Simulation summary

Compound, Symmetry, Case, Functional, Remark, Average volume per atom [A^3/atom]
BiPtInO6, P42nm, -, r²SCAN, -, 12.5
V16OSe15, Fmm2, -, r²SCAN, -, 17.9
Y12Fe6In, Im-3, -, r²SCAN, -, 25.1
Tl2Ga2Se3Te, R3m, +1.6% biaxial strain parallel to (0001), r²SCAN+D3(BJ)-ATM, -, 29.9
Ru6Cu2IrCo6, Cm, -, r²SCAN, not the ground state, 12.6
Hg5ZnSeSTe4, P3m1, "m/n superlattice, m = 2, n = 2", r²SCAN, -, 31.7
PrAl3Br12, P3121, -, r²SCAN+rVV10, -, 35.1
Rb2Cu2ZrSe4, C2/m, -, r²SCAN+rVV10, -, 24.1